r2SCAN meta-GGA predicts that hexagonal MoIr₉ (space group P6̄m2) has a conventional cell volume of 143.6 Å³, a number of formula units Z of 1 and a volume per atom of 14.36 Å³.